Calculated properties

According to PBE+D3(BJ), a sheet of Tl2O (R-3m) (1 layer) has a cleaving energy of 0.39 J m-2.